First-principles data

Task: estimate the LAK result for Cs₂Sb in No. 62.
Answer: unit cell volume (24 atoms) 1232 Å³ and volume per atom 51.35 Å³

Q: What does r2SCAN meta-GGA give for Mn₂PdPt in No. 65?
A: The unit cell volume (8 atoms) is 117.4 Å³.

Q: What does mBEEF give for BaBiO₃ in No. 221?
A: The unit cell volume (Z = 1) is 84.03 Å³ and the volume per atom is 16.81 Å³.

Task: estimate the DFT (PBEsol) result for C₂TaZr in No. 166.
Answer: unit cell volume (hexagonal axes, 12 atoms) 140.9 Å³